According to PBEsol, monoclinic TaSi4GeC4 [Cm, No. 8] has a volume of the unit cell (20 atoms) of 250.9 Å³. At the PET-OMat-S (machine-learned potential) level, trigonal Co-Ag-Al compound CoAgAl [P3m1, No. 156] shows a volume of the unit cell (3 atoms) of 43.41 Å³. According to MACE-MPA-0 (machine-learned potential), tetragonal Ti-Ir compound Ti2Ir [I4/mmm, No. 139] has a volume of the unit cell (6 atoms) of 91.83 Å³ and a volume per atom of 15.30 Å³. According to PBEsol, orthorhombic V-Cr compound V3Cr2 [Fmmm, No. 69] has a volume of the unit cell (20 atoms) of 242.2 Å³. At the LDA level, Ti4AlC2Te [P-6m2] shows a volume of the unit cell (Z = 1) of 111.2 Å³. According to r²SCAN, tetragonal V-Ru-Pd compound V8Ru3Pd [P4/mmm, No. 123] (remark: doubtful) has a volume of the unit cell (12 atoms) of 161.5 Å³. According to r²SCAN, MnFeCo3Ni2Pd [C2/c] has a volume of the unit cell of 381.1 Å³ and a number of atoms in the cell of 32. According to MACE-MPA-0 (machine-learned potential), h-ZrRuP [P-62m] has a volume of the unit cell (9 atoms) of 138.3 Å³.